Calculated properties

When Sr2NiPd6 in R-3m (double counting: fixed, bands: r2scan, kelvin: 600) is calculated with r²SCAN+DMFT at 600 K with a fixed double counting, paramagnetic, the band gap of the paramagnetic state from DMFT is 0.0 eV, the maximum persistent local magnetic moment along one axis in the paramagnetic state (DMFT) is 0.77 μB and the largest DMFT instantaneous on-site magnetic moment (z component) is 1.03 μB.